Calculated properties

Zn(NH3)2Cl2 (Ima2) / r2SCAN+rVV10 / heat of formation -0.77 eV atom⁻¹ [measured: Zn(NH3)2Cl2 (orthorhombic, Imma): formation enthalpy -699 kJ/mol]